First-principles data

NaIn2NpCl6 [C2/m] by r2SCAN+rVV10 -> net spin moment 0.40 μB/atom
InVF4 [C2/c] by r2SCAN+U -> net spin moment 0.00 μB/atom